{"compound": "amorphous B64H29N7 at 2.025 g/cm³", "method": "r2SCAN+rVV10", "remark": "a learned potential made the glass", "tensile modulus [GPa]": 219.977, "average coordination number": 5.664, "avg. bond length [angstrom]": 1.748, "energy of formation ΔEf [eV/atom]": -0.039, "p [GPa]": 7.101}